r²SCAN gives Pd3Ag4Au [Immm] a n(Pd 4d) per atom summed over filled states of 9.5, a DOS-weighted average of E − EF over occupied Pd 4d states of -2.09 eV, a n(Ag 4d) per atom summed over filled states of 9.9, a DOS-weighted average of E − EF over occupied Ag 4d states of -4.47 eV, a n(Au 5d) per atom summed over filled states of 9.8 and a DOS-weighted average of E − EF over occupied Au 5d states of -4.10 eV. r²SCAN predicts that Cu5Au2Ga [I4/mmm] has a volume-normalized absorption cross section of a small nanosphere in water (400–700 nm) of 28 μm²/μm³ and a volume-normalized absorption cross section of a small nanosphere in water (700–1350 nm) of 1.7 μm²/μm³. r²SCAN predicts that a neutral O vacancy in SrNb4O11 [P6322] (site 4f at 1/3 2/3 0.03, O-rich) has an energy of formation of 4.42 eV. r²SCAN predicts that cesium rhodium hydride (Cs3Rh2H9) [P63/mmc, #194] has an EFG tensor eigenvalue Vzz for Rh of -5.88 ×10²¹ V/m² and a Rh-site field-gradient asymmetry parameter of 0.00. r2SCAN+rVV10 gives amorphous Si52Al35Y13 oxynitride with 15% N (remark: a learned potential made the glass) a ⟨Z*⟩ of Al of 2.78 e, a ⟨Z*⟩ of N of -2.15 e, a ⟨Z*⟩ of O of -1.85 e, a ⟨Z*⟩ of Si of 3.19 e and a ⟨Z*⟩ of Y of 3.62 e. r2SCAN with HSE06 band edges gives P incorporated on the Si sublattice (PSi) in ilmenite-type MgSiO3 (optimal growth conditions for forming the defect) an E_form at the VBM (q = +1) of -2.34 eV, an E_form at the VBM (q = 0) of 3.92 eV and an E_form at the VBM (q = -1) of 9.65 eV. r²SCAN predicts that Sc2Mg2Ag2AuTl [P-4m2] has a distance between the nearest magnesium and silver atoms of 2.89 Å, a distance between the nearest scandium and silver atoms of 2.89 Å, a distance between the nearest scandium and gold atoms of 2.89 Å and a distance between the nearest magnesium and thallium atoms of 2.99 Å. HSE gives an O self-interstitial (O_i) in cation-ordered rock-salt Li3NbO4 a (+/2+) charge transition level above the VBM of 0.58 eV, a (+/2+) charge transition level below the CBM of 5.06 eV, a (0/+) charge transition level above the VBM of 1.18 eV, a (0/+) charge transition level below the CBM of 4.47 eV, a (2-/0) charge transition level above the VBM of 3.58 eV and a (2-/0) charge transition level below the CBM of 2.07 eV. r2SCAN+rVV10 with HSE06 band edges gives Cl incorporated on the Se sublattice (ClSe) in hafnium selenide (HfSe3) [P21/m, #11] (2e site (0.74, 0.25, 0.45)) (remark: further charges may be stable) a (0/+) charge transition level above the VBM of 0.90 eV and a (0/+) charge transition level below the CBM of 0.04 eV. r2SCAN+rVV10 predicts that a (010)-oriented Sb17S27 surface [P1, #1] (Sb (out of Sb3S3) termination above 3 S (out of 4 S) and Sb) has an E_vac − EF of 5.37 eV. r²SCAN predicts that delafossite PdCoO2 [R-3m] (-1.2% biaxial strain in the (0001) plane) has an out-of-plane strain normal to (0001) of 0.565 %. HSE06 with spin–orbit coupling predicts that Al0.3125Ga0.6875Sb/InAs0.6875Sb0.3125 on InAs(001) has a conduction band lineup (InAs0.6875Sb0.3125 measured from Al0.3125Ga0.6875Sb) of -1.122 eV and a theoretical band gap Eg of Al0.3125Ga0.6875Sb of 0.996 eV. r²SCAN predicts that V9Os3Ir2B22 [P-6m2] has a bulk modulus B0 of 304 GPa. PBEsol+DMFT predicts that the Zr-V-W compound Zr2VW [R-3m, #166] has a largest long-lived d-shell local moment in the paramagnetic state of 2.364 μB and a max. d-shell μ_inst of 2.803 μB. HSE predicts that the Al-Ca pair (AlHf–CaHf) in monoclinic HfO2 (remark: the host may rearrange around Al_Hf–Ca_Hf(-1)) has a total magnetic moment in charge state -1 of 0 μB. r2SCAN with spin–orbit coupling gives CB electrons in rubidium dysprosium sulfide (RbDyS2) [R-3m, #166] a Seebeck coefficient (1e+18 cm⁻³ doping, 300 K) of -530 μV K⁻¹, a Seebeck coefficient (1e+19 cm⁻³ doping, 300 K) of -334 μV K⁻¹, a Seebeck coefficient (1e+20 cm⁻³ doping, 300 K) of -152 μV K⁻¹ and a Seebeck coefficient (1e+21 cm⁻³ doping, 300 K) of -42 μV K⁻¹.